With r2SCAN+U, we obtain for CrGeO3 (P2_1/c) a net magnetic moment of 0.00 μB per formula unit.

With r2SCAN+rVV10, we obtain for Cs4MgO3 (P-1) a net magnetic moment of 0.00 μB per formula unit.

With DFT-r2SCAN, we obtain for RhHg4 intermetallic (Im-3m) a net magnetic moment of 0.00 μB per formula unit.

With DFT-PBEsol, we obtain for FeNi7 intermetallic (P-6m2) a net magnetic moment of 7.02 μB per formula unit.

With r2SCAN+rVV10, we obtain for the cadmium beryllium selenide CdBe3Se4 (Pmn2_1) a net magnetic moment of 0.00 μB per formula unit.

Calculations on the strontium hafnium manganese oxide Sr4HfMn3O12 (Cmmm) with DFT-r2SCAN (remark: another spin order may be lower) yield a net magnetic moment of 3.12 μB per formula unit.

Calculations on CrGeO4 (I4_1md) with optB88-vdW+U yield a net magnetic moment of 2.00 μB per formula unit.

With DFT-r2SCAN, we obtain for the scandium niobium vanadium silicide Sc4NbV3Si4 (I-42m) (remark: another spin order may be lower) a net magnetic moment of 2.42 μB per formula unit.

With DFT-r2SCAN, we obtain for Sr3O2F2 (R-3m) a net magnetic moment of 0.00 μB per formula unit.

With DFT-PBE, we obtain for the cobalt nickel silicide Co3NiSi2 (Amm2) (remark: another spin order may be lower) a net magnetic moment of 1.28 μB per formula unit.

With r2SCAN+rVV10, we obtain for CsGeI3 (R3m) a net magnetic moment of 0.00 μB per formula unit.

With DFT-r2SCAN, we obtain for Gd2CrMo2O12 (Pba2) (remark: the magnetic order is undecided) a net magnetic moment of 0.00 μB per formula unit.

Calculations on Y3RuSe2 (Immm) with DFT-r2SCAN yield a net magnetic moment of 0.00 μB per formula unit.

With DFT-r2SCAN, we obtain for LuY2CuS4 (P4/mmm) a net magnetic moment of 0.00 μB per formula unit.

With DFT-r2SCAN, we obtain for the aluminum bismuth iron oxide AlBiFe2O6 (C2/m) (remark: not the ground state) a net magnetic moment of 6.02 μB per formula unit.

Calculations on C14 Zn2Mg with r2SCAN+rVV10 yield a net magnetic moment of 0.00 μB per formula unit.